DFT results

Calculations on AuHf$_2$ (space group I4/mmm) with PET-OMat-S (machine-learned potential) yield a unit-cell volume of 123.3 Å³ and a number of atoms in the cell of 6.
With r²SCAN, we obtain for CoSn-type tantalum nitride a unit-cell volume (6 atoms) of 69.06 Å³.
Calculations on KErPo2 (space group P6_3/mmc, No. 194) with r²SCAN yield a unit-cell volume of 306.3 Å³, a number of formula units Z of 2 and a volume per atom of 38.29 Å³.
Calculations on AgTi2(PO4)3 (space group R-3c) with r2SCAN+rVV10 yield a unit-cell volume (hexagonal axes, 108 atoms) of 1382 Å³.
With LAK, we obtain for lithium aluminum selenide (space group R3m) a unit-cell volume (hexagonal axes, Z = 3) of 282.6 Å³.
With r2SCAN+rVV10, we obtain for Ag$_2$BaSiS$_4$ (space group I$\bar{4}$2m) a unit-cell volume of 361.9 Å³ and a number of atoms in the cell of 16.
Calculations on AlNaRb$_2$H$_6$ (space group Fm$\bar{3}$m) with LAK yield a unit-cell volume (Z = 4) of 568.8 Å³ and a volume per atom of 14.22 Å³.
Calculations on MnZnO$_3$ (space group I4/mcm) with PBEsol yield a unit-cell volume (20 atoms) of 188.5 Å³.
With HISS, we obtain for TaLuAs$_2$ (space group P6$_3$/mmc) a unit-cell volume (Z = 2) of 156.8 Å³.
With optB86b-vdW, we obtain for Pb3STe2 (space group I4/mmm) a unit-cell volume of 381.4 Å³, a number of atoms in the cell of 12 and a volume per atom of 31.79 Å³.
With r²SCAN, we obtain for BiRbF$_4$ (space group I4$_1$md) a unit-cell volume (24 atoms) of 442.8 Å³.
With OFR2, we obtain for ZnAg2TiS4 (space group I-4) a unit-cell volume (16 atoms) of 340.9 Å³.
With SCAN, we obtain for TaNbInC (space group P-3m1) a unit-cell volume of 124.4 Å³, a number of formula units Z of 2 and a volume per atom of 15.55 Å³.
With r2SCAN+U, we obtain for inverse trirutile WCr$_2$O$_6$ (space group P4$_2$/mnm) a unit-cell volume (18 atoms) of 187.2 Å³.
With MACE-MPA-0 (machine-learned potential), we obtain for Pd$_5$La (space group P6/mmm) a unit-cell volume (Z = 1) of 114.9 Å³.
With r2SCAN0+SOC, we obtain for SrNa2SiS3Se (space group Cm) a unit-cell volume (Z = 2) of 367.5 Å³.